First-principles data

beta-YF3-type gadolinium fluoride, 155Gd Mössbauer parameters
functional: r2SCAN
isomer shift against a source in SmPd3 (Gd): 0.63 mm/s
quadrupole coupling (Gd): 5.89 mm/s
field gradient Vzz (Gd): 13.4 ×10²¹ V/m²
field gradient's asymmetry (Gd): 0.39